Calculated properties

| compound | space group | system | method | remark | result |
|---|---|---|---|---|---|
| AgCa₂Ge₃Zn₄ | P4̄m2, no. 115 | - | r2SCAN | - | volume 19 Å³/atom |
| sevenfold CoSi₂(001)/Si(001) interface with S substituted for Si | - | 1.69×10¹⁴/cm² | HSE06 | another sort of site lies lower; the contact is strongly strained; a lone dopant may differ; an idealized interface; the same calculation in r2SCAN failed its lab check | energy relative to the main interface site (in place of Si, in the interior of Si) 1.35 eV; energy relative to the main interface site (in place of Si, in the third atomic layer of Si) 0.38 eV; energy relative to the main interface site (in place of Si, in the first atomic layer of Si) 0.00 eV; energy relative to the main interface site (as an interstitial, in the interface) -0.33 eV; energy relative to the main interface site (in place of Si, in the interior of CoSi2) 0.49 eV |
| 9R-barium metasilicate | - | hole self-trapping | r2SCAN | - | trapping energy 0.56 eV; level above valence band 1.99 eV; distortion energy 1.43 eV |
| Zn₂SiO₄ (zinc orthosilicate) | I4̄2m, no. 121 | - | r2SCAN | signs depend on the cell's orientation | Pockels coefficient (r41) 0.27 pm/V |